formula & space group & functional & result \\
\hline
Mg2SnZn3S3Se3 & P31m & PET-OMat-S+D3(BJ) (machine-learned potential) & volume of the unit cell (Z = 1) 285.0 Å³ \\
AgCuRhTiO$_{4}$ & No. 6 & r2SCAN+U & volume of the conventional unit cell 967.2 Å³; number of atoms in the cell 80 \\